- BPSe4 in I222: r2SCAN+rVV10 field gradient Vzz (B) 0.069 ×10²¹ V/m², field gradient's asymmetry (B) 0.98, quadrupole coupling size (B) 0.068 MHz, highest NQR line (B) 0.039 MHz, field gradient Vzz (P) 0.193 ×10²¹ V/m², field gradient's asymmetry (P) 0.57
- C26H28CoN4O12 in P-1: r2SCAN+rVV10 field gradient Vzz (Co) -12.7 ×10²¹ V/m², field gradient's asymmetry (Co) 0.83, quadrupole coupling size (Co) 129 MHz, highest NQR line (Co) 25.5 MHz
- CeVSb3 in Pbcm: r2SCAN+rVV10 field gradient Vzz (V) -1.23 ×10²¹ V/m², field gradient's asymmetry (V) 0.69, quadrupole coupling size (V) 1.55 MHz, highest NQR line (V) 0.315 MHz
- intermetallic Hf3MnRu4 in P4/mmm: DFT (r2SCAN) field gradient Vzz (Mn) -0.39 ×10²¹ V/m², field gradient's asymmetry (Mn) 0.70, quadrupole coupling size (Mn) 3.13 MHz, highest NQR line (Mn) 0.870 MHz
- Cs3Ac3USe8 (cesium actinium uranium selenide) in R-3m: r2SCAN+rVV10 field gradient Vzz (Cs) -9.74 ×10²¹ V/m², field gradient's asymmetry (Cs) 0.16, quadrupole coupling size (Cs) 0.808 MHz, highest NQR line (Cs) 0.173 MHz, field gradient Vzz (Ac) 16.1 ×10²¹ V/m², field gradient's asymmetry (Ac) 0.26
- RbC3O3N7 in Pca2_1: DFT (r2SCAN) field gradient Vzz (Rb) 2.70 ×10²¹ V/m², field gradient's asymmetry (Rb) 0.44, quadrupole coupling size (Rb) 8.72 MHz, highest NQR line (Rb) 4.50 MHz
- AcMo3(BO3)4 in R32: r2SCAN+U field gradient Vzz (Ac) -12.1 ×10²¹ V/m², field gradient's asymmetry (Ac) 0.03, field gradient Vzz (Mo) 1.96 ×10²¹ V/m², field gradient's asymmetry (Mo) 0.84, quadrupole coupling size (Mo) 1.04 MHz, highest NQR line (Mo) 0.284 MHz
- Y2PdSb2 (yttrium palladium antimonide) in P6_3mc: r2SCAN+rVV10 field gradient Vzz (Pd) 2.37 ×10²¹ V/m², field gradient's asymmetry (Pd) 0.00, quadrupole coupling size (Pd) 37.8 MHz, highest NQR line (Pd) 11.4 MHz
- LaRu2Ge2 (lanthanum ruthenium germanide) in I4/mmm: DFT (r2SCAN) field gradient Vzz (La) -18.4 ×10²¹ V/m², field gradient's asymmetry (La) 0.00, quadrupole coupling size (La) 91.6 MHz, highest NQR line (La) 19.6 MHz, field gradient Vzz (Ru) 3.92 ×10²¹ V/m², field gradient's asymmetry (Ru) 0.00
- intermetallic Y3MgIr3Zn2 in Amm2: DFT (r2SCAN) field gradient Vzz (Mg) -0.90 ×10²¹ V/m², field gradient's asymmetry (Mg) 0.33, quadrupole coupling size (Mg) 4.35 MHz, highest NQR line (Mg) 1.28 MHz, field gradient Vzz (Zn) 2.21 ×10²¹ V/m², field gradient's asymmetry (Zn) 0.88
- intermetallic SrNi2In in R3m: DFT (r2SCAN) field gradient Vzz (Sr) -3.85 ×10²¹ V/m², field gradient's asymmetry (Sr) 0.00, quadrupole coupling size (Sr) 28.4 MHz, highest NQR line (Sr) 4.74 MHz, field gradient Vzz (In) -6.72 ×10²¹ V/m², field gradient's asymmetry (In) 0.00
- ordered Rb1.5Na0.5MnO4 in P-3m1: r2SCAN+U field gradient Vzz (Na) -0.33 ×10²¹ V/m², field gradient's asymmetry (Na) 0.20, quadrupole coupling size (Na) 0.825 MHz, highest NQR line (Na) 0.415 MHz, field gradient Vzz (Mn) 9.61 ×10²¹ V/m², field gradient's asymmetry (Mn) 0.10
- intermetallic Ag2ZnIn in P4/mmm: DFT (r2SCAN) field gradient Vzz (In) -3.02 ×10²¹ V/m², field gradient's asymmetry (In) 0.00, quadrupole coupling size (In) 56.4 MHz, highest NQR line (In) 9.41 MHz
- Rb3LaCe2Te6 (rubidium lanthanum cerium telluride) in C2/m: r2SCAN+rVV10 field gradient Vzz (La) 2.20 ×10²¹ V/m², field gradient's asymmetry (La) 0.01, quadrupole coupling size (La) 10.9 MHz, highest NQR line (La) 2.35 MHz
- intermetallic Co3RhAl4 in P4/mmm: DFT (r2SCAN) field gradient Vzz (Rh) 1.91 ×10²¹ V/m², field gradient's asymmetry (Rh) 0.00
- Cs2SrMgI6 (cesium strontium magnesium iodide) in Fm-3m: r2SCAN+rVV10 field gradient Vzz (Cs) 0.00 ×10²¹ V/m², field gradient Vzz (Sr) 0.00 ×10²¹ V/m², field gradient Vzz (Mg) 0.00 ×10²¹ V/m², field gradient Vzz (I) 18.6 ×10²¹ V/m², field gradient's asymmetry (I) 0.00, quadrupole coupling size (I) 309 MHz
- Pd6Ag3Sb (palladium silver antimonide) in P2_1/m: DFT (r2SCAN) field gradient Vzz (Sb) -8.68 ×10²¹ V/m², field gradient's asymmetry (Sb) 0.61, quadrupole coupling size (Sb) 114 MHz, highest NQR line (Sb) 32.2 MHz
- Ag4InF8 (silver indium fluoride) in R-3m: DFT (r2SCAN) field gradient Vzz (In) -1.62 ×10²¹ V/m², field gradient's asymmetry (In) 0.00, quadrupole coupling size (In) 30.2 MHz, highest NQR line (In) 5.04 MHz
- A15 Nb3Pt: DFT (r2SCAN) field gradient Vzz (Nb) 7.77 ×10²¹ V/m², field gradient's asymmetry (Nb) 0.00, quadrupole coupling size (Nb) 60.2 MHz, highest NQR line (Nb) 10.0 MHz, field gradient Vzz (Pt) 0.00 ×10²¹ V/m²
- intermetallic Cu3Au3Ga in P6_3/m: DFT (r2SCAN) field gradient Vzz (Cu) -1.93 ×10²¹ V/m², field gradient's asymmetry (Cu) 0.26, quadrupole coupling size (Cu) 10.3 MHz, highest NQR line (Cu) 5.19 MHz, field gradient Vzz (Ga) 1.00 ×10²¹ V/m², field gradient's asymmetry (Ga) 0.00
- KBaAsO4 in Pnma: DFT (r2SCAN) field gradient Vzz (K) 1.08 ×10²¹ V/m², field gradient's asymmetry (K) 0.16, quadrupole coupling size (K) 1.58 MHz, highest NQR line (K) 0.792 MHz, field gradient Vzz (Ba) -8.68 ×10²¹ V/m², field gradient's asymmetry (Ba) 0.81
- ScCrPd6 in P4/mmm: DFT (r2SCAN) field gradient Vzz (Sc) -0.14 ×10²¹ V/m², field gradient's asymmetry (Sc) 0.00, quadrupole coupling size (Sc) 0.728 MHz, highest NQR line (Sc) 0.156 MHz, field gradient Vzz (Cr) -0.82 ×10²¹ V/m², field gradient's asymmetry (Cr) 0.00
- CuFe2(AsO4)2(OH)2 in P-1: r2SCAN+U field gradient Vzz (H) 3.80 ×10²¹ V/m², field gradient's asymmetry (H) 0.01, quadrupole coupling size (H) 0.263 MHz, highest NQR line (H) 0.198 MHz, field gradient Vzz (As) 2.99 ×10²¹ V/m², field gradient's asymmetry (As) 0.74
- intermetallic SrAgAl2 in R3m: DFT (r2SCAN) field gradient Vzz (Sr) -2.73 ×10²¹ V/m², field gradient's asymmetry (Sr) 0.00, quadrupole coupling size (Sr) 20.2 MHz, highest NQR line (Sr) 3.36 MHz, field gradient Vzz (Ag) 9.04 ×10²¹ V/m², field gradient's asymmetry (Ag) 0.00
- SrMgGa2Si (strontium magnesium gallium silicide) in Imm2: DFT (r2SCAN) field gradient Vzz (Sr) 3.40 ×10²¹ V/m², field gradient's asymmetry (Sr) 0.30, quadrupole coupling size (Sr) 25.1 MHz, highest NQR line (Sr) 4.15 MHz, field gradient Vzz (Mg) -1.09 ×10²¹ V/m², field gradient's asymmetry (Mg) 0.08
- Y3Mg3Ir2Cu in P-62m: DFT (r2SCAN) field gradient Vzz (Cu) 1.38 ×10²¹ V/m², field gradient's asymmetry (Cu) 0.00, quadrupole coupling size (Cu) 7.33 MHz, highest NQR line (Cu) 3.67 MHz
- HfCo2RuB (hafnium cobalt ruthenium boride) in P4/mmm: DFT (r2SCAN) field gradient Vzz (Hf) 9.83 ×10²¹ V/m², field gradient's asymmetry (Hf) 0.00, quadrupole coupling size (Hf) 801 MHz, highest NQR line (Hf) 172 MHz, field gradient Vzz (Co) -4.07 ×10²¹ V/m², field gradient's asymmetry (Co) 0.17
- MnCu5Al2 in P4/mmm: DFT (r2SCAN) field gradient Vzz (Mn) -0.63 ×10²¹ V/m², field gradient's asymmetry (Mn) 0.00, quadrupole coupling size (Mn) 4.99 MHz, highest NQR line (Mn) 1.50 MHz
- Na2MgZn2Se4 (sodium magnesium zinc selenide) in C2/m: DFT (r2SCAN) field gradient Vzz (Na) 0.67 ×10²¹ V/m², field gradient's asymmetry (Na) 0.25, quadrupole coupling size (Na) 1.70 MHz, highest NQR line (Na) 0.857 MHz, field gradient Vzz (Mg) 2.25 ×10²¹ V/m², field gradient's asymmetry (Mg) 0.06
- K2PaBr6 in P21/c: r2SCAN+rVV10 field gradient Vzz (K) -0.53 ×10²¹ V/m², field gradient's asymmetry (K) 0.31, quadrupole coupling size (K) 0.776 MHz, highest NQR line (K) 0.395 MHz
- UNiGe in Pnma: DFT (r2SCAN) field gradient Vzz (Ni) 2.74 ×10²¹ V/m², field gradient's asymmetry (Ni) 0.47, quadrupole coupling size (Ni) 10.8 MHz, highest NQR line (Ni) 5.57 MHz, field gradient Vzz (Ge) 2.96 ×10²¹ V/m², field gradient's asymmetry (Ge) 0.50
- intermetallic Sc4Cu2ZnGa in R-3m: DFT (r2SCAN) field gradient Vzz (Cu) 0.17 ×10²¹ V/m², field gradient's asymmetry (Cu) 0.00, quadrupole coupling size (Cu) 0.895 MHz, highest NQR line (Cu) 0.447 MHz, field gradient Vzz (Zn) -0.06 ×10²¹ V/m², field gradient's asymmetry (Zn) 0.00